Simulation summary

crystal & symmetry & system & theory & remark & result \\
\hline
Rb$_2$Na$_2$HgAs$_2$ & No. 166 & - & r²SCAN+rVV10 & - & d$_{NN}$(Hg–As) 2.47 angstrom; d$_{NN}$(Na–As) 3.20 angstrom; d$_{NN}$(Rb–As) 3.37 angstrom \\
V$_2$Ga$_5$ & No. 127 & - & r2SCAN & - & reflectance (λ = 450 nm) 52 %; reflectance (λ = 550 nm) 56 %; reflectance (λ = 633 nm) 58 %; reflectance (λ = 650 nm) 59 % \\
Ag2Al2Te3S & C2 & - & r²SCAN+rVV10 & - & modulus of elasticity in shear 17.1 GPa; Young's modulus 46.3 GPa; Poisson's ratio 0.35; ρ$_{calc}$ 5.14 g/cm^3; hydrostatic bulk modulus 51.4 GPa; universal anisotropy factor A$_U$ 0.96 \\
La$_4$Zn$_2$Ga & No. 166 & - & r2SCAN & - & mean Bader atomic volume of lanthanum 28.6 Å³; mean Bader atomic volume of zinc 30.0 Å³; mean Bader atomic volume of gallium 28.4 Å³ \\
Gd(SH)3 & P63/m & - & r2SCAN & - & effective density of states in the valence band at 300 K 1.7e+19 cm^-3; energy separation to the next valence band of the same spin 0.73 eV; energy offset to the valence-band maximum of the other spin channel 0.01 eV \\
TiFe$_2$Co$_5$ & No. 139 & - & r2SCAN & - & ħω_p (intraband, unscreened) 4.23 eV; smallest principal value of unscreened ħω_p 3.51 eV; ħω of the lowest plasmon 15.26 eV; solar-weighted absorptance of an optically thick sample 41 %; T$_{lum}$ (film thickness 10 nm) 15 %; spectral width of the hyperbolic regime 0.00 eV \\
SrYb(CN2)Cl2 & Cm & - & r2SCAN & - & d$_{NN}$(C–N) 1.23 angstrom; d$_{NN}$(Yb–N) 2.47 angstrom; d$_{NN}$(Sr–N) 2.58 angstrom; d$_{NN}$(Yb–Cl) 2.88 angstrom \\
La2RhIr3P4 & P-4m2 & - & r2SCAN & - & EFG tensor eigenvalue V$_{zz}$ for La 1.28 ×10²¹ V/m²; electric field gradient asymmetry η at the lanthanum nucleus 0.48; La NQCC (absolute value) 6.38 MHz; highest La NQR frequency 1.34 MHz; EFG tensor eigenvalue V$_{zz}$ for Rh -5.38 ×10²¹ V/m²; electric field gradient asymmetry η at the rhodium nucleus 0.00 \\
GeSbTe$_3$ & - & As$_\text{Ge}$ defect in a sheet, 25% As doping & HISS & doubtful & D(E) averaged from about 0.4 eV below to about 0.4 eV above E$_F$ 0.349 states/eV per atom \\
CdAs$_2$ & No. 98 & - & Boltzmann equation in r²SCAN+rVV10 & - & fractional contribution of intermode tunnelling to κ$_{ph}$ at T = 300 K from the phonon Boltzmann equation in r2SCAN 2.53 %; lattice thermal conductivity anisotropy κ$_{max}$/κ$_{min}$ at 300 K (dispersion-corrected r2SCAN) 2; vdW-corrected r2SCAN phonon thermal conductivity κ$_{ph}$ in the direction of poorest heat conduction at 300 K 2.73 W/(m K); mean relative phonon linewidth at 300 K (dispersion-corrected r2SCAN) 1.8 %; r2SCAN BTE lattice thermal conductivity at 300 K, averaged over x, y and z 3.64 W/(m K) \\
Pt$_5$InP & No. 123 & electrons & r²SCAN with spin–orbit coupling & The undoped crystal's own electrons and holes change the coefficient by 10 μV/K or more up to 10²¹ per cm³ at 300 K, up to 10²¹ at 600 K and up to 10²¹ at 900 K, and the second set's often at heavier doping and lower temperature too. Those values hang on the overlap, and on giving electrons and holes the same relaxation time. r2SCAN can close a real gap. HSE06 gives these bands no gap & peak τ-scaled power factor σS²/τ at 300 K 0.55 ×10¹⁰ W/(m K² s); peak τ-scaled power factor σS²/τ at 600 K 2.7 ×10¹⁰ W/(m K² s); peak τ-scaled power factor σS²/τ at 900 K 6.4 ×10¹⁰ W/(m K² s) \\
Na$_3$YBr$_6$ & No. 14 & - & r²SCAN+rVV10 & without LO-TO splitting & highest phonon wavenumber at q = 0 (without LO–TO splitting) 215 1/cm \\
K4ZnSi2O7 & P-1 & - & r2SCAN & - & m*$_h$ (8° off [011]) 3.5 m0; m*$_h$ (21° off [110]) 16 m0 \\
hexagonal C (0001)/hexagonal GaN (10$\bar{1}$0), lattice match 3 & - & - & r²SCAN+rVV10 & - & d$_{min}$ (film–substrate) 3.10 angstrom; interface dipole -0.588 eV \\
tetragonal SiS2 & I-42d & S on Si's site & r²SCAN with HSE06 band edges & - & (2+/+) defect level above the top of the valence band 0.54 eV; (2+/+) defect level below the bottom of the conduction band 3.66 eV; (+/0) defect level above the top of the valence band 1.24 eV; (+/0) defect level below the bottom of the conduction band 2.96 eV; (0/-) defect level above the top of the valence band 2.32 eV; (0/-) defect level below the bottom of the conduction band 1.88 eV \\
single-layer Bi$_2$Se$_3$ contacted by CoSi$_2$ (111) & - & - & r²SCAN+rVV10 & - & rigid work of separation 0.370 J/m2; interface distance d 2.91 angstrom; WF of the contact 5.216 eV; vacuum level shift on adding the 2D layer -0.168 eV \\
WNbCa₂N₅ & Cmc2₁ & at 600 K & r2SCAN & - & lattice thermal conductivity (k$_L$) 2.5 W/(m K); isotopically pure lattice thermal conductivity 2.5 W/(m K); lattice thermal conductivity at a grain size of 100 nm 2.3 W/(m K); lattice contribution to the thermal diffusivity 0.91 mm²/s; isochoric heat capacity per unit volume 2.79 MJ/(m³ K); heat-capacity-weighted anharmonic linewidth (% of frequency) 4.9 \\
MoNiIr2 & I4/mmm & - & r2SCAN & - & ρλ figure of merit along the worst transport axis 8.32 ×10⁻¹⁶ Ω m²; degree of transport spin polarisation 2 % \\
Ti$_3$Fe$_2$Ni & No. 123 & - & r2SCAN & - & modulus of elasticity in shear 68.4 GPa; Young's modulus 177 GPa; Poisson's ratio 0.30; ρ$_{calc}$ 6.54 g/cm^3; hydrostatic bulk modulus 145 GPa; universal anisotropy factor A$_U$ 0.10 \\
CdMgS$_2$ & No. 31 & +1.2% axial strain in the [001] direction & r2SCAN & - & strain energy E$_s$ 0.325 meV atom⁻¹; longitudinal stress in uniaxial tension (+) or compression (−) 0.370 GPa \\
HfVNi$_2$Cu$_2$Al$_2$ & No. 115 & - & r2SCAN & - & EFG tensor eigenvalue V$_{zz}$ for Cu -0.10 ×10²¹ V/m²; electric field gradient asymmetry η at the copper nucleus 0.15; Cu NQCC (absolute value) 0.553 MHz; highest Cu NQR frequency 0.278 MHz \\
Sc$_2$Ni$_3$Pt$_3$ & No. 47 & - & r2SCAN & - & ρλ figure of merit along the worst transport axis 22.7 ×10⁻¹⁶ Ω m²; degree of transport spin polarisation -4 % \\
Hf$_2$ZrCo$_3$ & No. 123 & - & r2SCAN & doubtful & atomic volume 16.1 Å^3/atom \\
stannite-type Cu$_2$HgSnSe$_4$ & - & - & WC & doubtful: it includes the strain energy of another functional's geometry & formation energy -0.25 eV atom⁻¹ \\